Simulation summary

Q: What does optB88-vdW give for orthorhombic Ga$_{2}$STe$_{2}$ (Imm2) (under biaxial strain of +0.75% in the (100) plane)?
A: The electron effective mass is 0.17 m₀.

Q: What does DFT (r2SCAN) give for MoSi$_{2}$ on top of Si(110), with segregated Ba?
A: The interface energy is 1.48 J m-2.

Q: What does r2SCAN+rVV10 give for Ca6S5 (C2/m) (at 300 K)?
A: The size of cubic forces relative to harmonic forces in per cent for classical thermal motion is 18 and the percent 4-phonon contribution to τ⁻¹ of heat-carrying phonons is 10.

Q: What does HSE06+SOC give for hole carriers in orthorhombic InBF$_{4}$ (Pnma) (remark: The holes are so heavy that they may hop rather than move in bands, which the calculation assumes)?
A: The Seebeck coefficient α for a doping density of 1e+18/cm³ at 900 K is 891 uV/K, the Seebeck coefficient α for a doping density of 1e+19/cm³ at 900 K is 692 uV/K, the Seebeck coefficient α for a doping density of 1e+20/cm³ at 900 K is 494 uV/K and the Seebeck coefficient α for a doping density of 1e+21/cm³ at 900 K is 294 uV/K.

Q: What does r2SCAN shifted to the HSE06 gap give for rhombohedral PbPtF$_{6}$ (R$\bar{3}$m)?
A: The ordinary-ray index of refraction at a wavelength of 589 nm is 1.81 and the refractive index along the c axis at 589 nm is 1.89.

Task: estimate the DFT (r2SCAN) result for cubic Ti$_{2}$Rh$_{6}$H (Fm$\bar{3}$m).
Answer: reflectivity (450 nm) 73 %, reflectivity (550 nm) 65 %, reflectivity (633 nm) 68 % and reflectivity (650 nm) 68 %

Q: What does DFT (r2SCAN) give for tetragonal Zr$_{2}$Ni (I4/mmm)?
A: The intermediate-to-maximum principal plasma frequency ratio is 0.97, the integrated solar absorptance A$_{sol}$ of an optically flat surface is 37 %, the luminous transmittance in daylight (200 nm film) is 0.00 %, the −ε$_{1}$/ε$_{2}$ at 555 nm is 0.23, the reflectance R at λ = 555 nm is 59 % and the reflectance difference between polarizations at 555 nm is 6 points.

Q: What does DFT-PBEsol give for Y2AgCu (P4/mmm)?
A: The lowest zone-centre optic mode frequency (negative when imaginary) is 30.96 1/cm, the phonon-limited basal-plane resistivity at 300 K is 19.28 micro-ohm cm, the e-ph resistivity at 300 K (I ∥ c) is 19.16 micro-ohm cm, the λ$_{ep}$ is 0.373 and the conduction-electron mean free path at 300 K is 6.589 nm.

Task: estimate the r2SCAN+rVV10 result for WO$_{3}$(001) deposited on AlP(100).
Answer: d$_{min}$ (film–substrate) 1.85 Å

Q: What does r2SCAN+rVV10 give for Hf$_{3}$Si$_{2}$(110) deposited on PbO(100)?
A: The d$_{min}$ (film–substrate) is 1.91 Å and the dipole potential step across the interface is 0.75 eV.

Q: What does r2SCAN+rVV10 give for tetragonal Rb$_{3}$Hg$_{2}$Cl$_{5}$F$_{2}$ (I4/mmm)?
A: The F-site V$_{zz}$ is 8.78 ×10²¹ V/m² and the (V$_{xx}$ − V$_{yy}$)/V$_{zz}$ at the F site is 0.00.

Q: What does DFT (r2SCAN) give for orthorhombic LiInF$_{4}$ (Pbcn) (T/K = 300)?
A: The lattice thermal conductivity is 3.2 W m⁻¹ K⁻¹, the monoisotopic lattice thermal conductivity is 3.2 W m⁻¹ K⁻¹, the lattice thermal conductivity κ$_{L}$ for 100 nm grains is 2.7 W m⁻¹ K⁻¹, the phonon thermal diffusivity D$_{ph}$ is 1.1 mm²/s, the ρc_v is 3.00 MJ/(m³ K) and the mode-heat-capacity-weighted average anharmonic linewidth as a percentage of frequency is 3.5.

Q: What does PET-OMAD-S (machine-learned potential) give for a neutral platinum vacancy (V$_\text{Pt}$) (site 3 of 3) in tetragonal La$_{2}$ScPt$_{4}$Ga$_{3}$ (P$\bar{4}$m2) (relative to the pure elements, supercell of 30 atoms)?
A: The defect formation enthalpy ΔH$_{f}$ is 2.43 eV.

Q: What does GFN1-xTB (tight binding) give for orthorhombic ordered GaP$_{0.2}$As$_{0.8}$ (Imm2)?
A: The average volume per atom is 23.7 Å3/atom.

Q: What does DFT (r2SCAN) give for rhombohedral LaNiCuAl (R3m)?
A: The absorption cross section per unit volume of a small sphere in water from 400 to 700 nm is 22 μm²/μm³ and the absorption cross section per unit volume of a small sphere in water from 700 to 1350 nm is 5.1 μm²/μm³.

Task: estimate the HSE06+BSE result for monoclinic Ca$_{4}$Bi$_{2}$AsPO$_{12}$ (Cm).
Answer: lowest direct exciton binding energy 0.927 eV and index of refraction at 589 nm (excitons included) 2.054

Task: estimate the DFT (r2SCAN) result for monoclinic Cu$_{2}$Au$_{2}$Zn$_{7}$ (C2/m).
Answer: average volume per atom 14.4 Å3/atom

Q: What does HSE06+BSE give for AlBN2 (Pmn21) (+3% biaxial strain in the (100) plane)?
A: The lowest direct exciton binding energy is 0.386 eV and the index of refraction at 589 nm (excitons included) is 2.247.

Q: What does PET-OMat-S (machine-learned potential) give for tetragonal HfAl$_{8}$ (I4/mmm)?
A: The lowest zone-centre optic mode frequency (negative when imaginary) is 100.2 1/cm.

Q: What does DFT (r2SCAN) give for rhombohedral Pd$_{3}$Zn$_{3}$Al (R$\bar{3}$m)?
A: The DOS at E$_{F}$ is 0.27 per eV per atom.

Q: What does DFT (r2SCAN) give for NbRuRhIr (Pmmm)?
A: The Nb-site V$_{zz}$ is 1.20 ×10²¹ V/m², the (V$_{xx}$ − V$_{yy}$)/V$_{zz}$ at the Nb site is 0.71, the abs(C$_{Q}$) for Nb is 9.32 MHz, the highest NQR transition frequency for Nb is 1.49 MHz and the (V$_{xx}$ − V$_{yy}$)/V$_{zz}$ at the Ru site is 0.56.

Task: estimate the r2SCAN with HSE06 band edges result for a native sulfur interstitial (S$_\text{i}$) in hexagonal Na$_{6}$MgS$_{4}$ (P6$_{3}$mc).
Answer: (-2/-1) double acceptor level above the valence band 2.57 eV and (-2/-1) double acceptor level below the conduction band 0.99 eV

Task: estimate the hybrid DFT (HSE06) result for phosphorus at the zirconium position (P$_\text{Zr}$) in non-crystalline ZrO$_{2}$ (remark: this method failed its lab check; a learned potential made the glass).
Answer: standard deviation of the (+1/0) charge transition level above the VBM across sites 0.26 eV, standard deviation of the (0/-1) charge transition level above the VBM across sites 0.22 eV and standard deviation of the (+1/-1) charge transition level above the VBM across sites 0.13 eV

Task: estimate the DFT (r2SCAN) result for rhombohedral Li$_{2}$RhGe$_{2}$ (R$\bar{3}$m).
Answer: reflectivity (450 nm) 49 %, reflectivity (550 nm) 50 %, reflectivity (633 nm) 57 % and reflectivity (650 nm) 57 %

Q: What does DFT (r2SCAN) give for orthorhombic LaMnB$_{4}$ (Pbam)?
A: The magnetization M is 0.00 μB/atom.

Q: What does DFT (r2SCAN) give for a (113)-oriented surface of tetragonal Ti$_{2}$FeCo$_{5}$ (P4/mmm)?
A: The surface formation energy is 2.48 J m-2.

Task: estimate the DFT (r2SCAN) result for rhombohedral Mg$_{8}$Ag$_{6}$Al (R$\bar{3}$).
Answer: optical dielectric constant (real part, 633 nm) -12 and ε″(633 nm) 12

Q: What does r2SCAN+rVV10 give for monoclinic Ba$_{3}$PdAs (P2$_{1}$/c)?
A: The average volume per atom is 36.2 Å3/atom.

Task: estimate the DFT (r2SCAN) result for cubic Dy$_{3}$Au$_{3}$Sb$_{4}$ (I$\bar{4}$3d) (T/K = 600).
Answer: wavenumber below which vibrational modes carry 50% of the heat current 24 1/cm and wavenumber below which vibrational modes carry 90% of the heat current 68 1/cm

Task: estimate the hybrid DFT (HSE06) result for Hg3(PO4)Cl (P213).
Answer: calculated smallest direct gap 3.70 eV, calculated fundamental gap including spin–orbit effects 3.57 eV and calculated direct band gap with SOC 3.68 eV

Q: What does DFT (r2SCAN) give for hexagonal Lu$_{2}$Ni$_{12}$P$_{7}$ (P$\bar{6}$)?
A: The ⟨q$_{Bader}$⟩(Lu) is 1.70 e, the ⟨q$_{Bader}$⟩(Ni) is 0.10 e and the ⟨q$_{Bader}$⟩(P) is -0.66 e.

Q: What does DFT (r2SCAN) give for hexagonal Ti$_{6}$RhAl$_{2}$ (P$\bar{6}$2m)?
A: The Rh-site V$_{zz}$ is 14.3 ×10²¹ V/m², the (V$_{xx}$ − V$_{yy}$)/V$_{zz}$ at the Rh site is 0.08, the Al-site V$_{zz}$ is 3.07 ×10²¹ V/m², the (V$_{xx}$ − V$_{yy}$)/V$_{zz}$ at the Al site is 0.04, the abs(C$_{Q}$) for Al is 10.9 MHz and the highest NQR transition frequency for Al is 3.27 MHz.